Calculated properties

Cu$_3$Ga$_3$Mg in R-3, #148; r2SCAN; shortest Cu–Ga bond length: 2.41 Å; shortest Mg–Cu bond length: 2.62 Å
HfZn$_4$ in Imma, #74; r2SCAN; Zn–Zn nearest-neighbor distance: 2.47 Å; shortest Hf–Zn bond length: 2.81 Å
CaGa$_2$Pt$_2$Ti in P-3m1, #164; r2SCAN; shortest Pt–Ga bond length: 2.50 Å; shortest Ti–Pt bond length: 2.82 Å; shortest Ca–Ga bond length: 3.22 Å
Ca$_3$Sr in C2/m, #12; r2SCAN; Ca–Ca nearest-neighbor distance: 3.97 Å; shortest Sr–Ca bond length: 4.01 Å